crystal, space group, method, result
AlBa2Se6Ta, P4/mmm, GGA-PBE, volume of the conventional unit cell 268.9 Å³; number of atoms in the cell 10
ScAgTe2, P2/m, PET-MAD-S 1.6+D3(BJ) (machine-learned potential), conventional cell volume 226.8 Å³; number of formula units Z 2; volume per atom 28.35 Å³
InLi3S2, Cmme, SevenNet-l3i5 (machine-learned potential), unit cell volume 625.3 Å³; number of formula units Z 4
AlFe2Pt3, P4/mmm, r²SCAN, volume of the conventional unit cell 84.12 Å³; number of formula units Z 1
IrPtRh2, R-3m, GGA-PBEsol, "conventional cell volume (hexagonal axes, 12 atoms) 168.3 Å³"
Br3H4NNi, P63, PET-OMat-S (machine-learned potential), unit-cell volume (Z = 2) 299.3 Å³
Au4Ba2Cd2CuZn, C222, HSE, unit-cell volume (Z = 2) 492.7 Å³
Ir3Sc2Sn2, R3m, MACE-MPA-0 (machine-learned potential), unit cell volume (hexagonal axes) 390.3 Å³; number of atoms in the cell 21; volume per atom 18.59 Å³